First-principles data

r2SCAN+D3(BJ)-ATM gives monoclinic AsBa2LaO6 (space group C2/m) a cell volume V of 295.5 Å³, a number of formula units Z of 2 and a volume per atom of 14.77 Å³. HSE06 gives monoclinic Ag2CdSe3SiTe (space group Cm) a cell volume V of 436.7 Å³ and a number of formula units Z of 2. r2SCAN+rVV10 predicts that tetragonal As2S3Tm3 (space group I4/mmm) has a cell volume V of 328.6 Å³ and a number of formula units Z of 2. PET-OMat-S (machine-learned potential) predicts that WZ AlAs has a cell volume V (4 atoms) of 94.22 Å³ and a volume per atom of 23.55 Å³.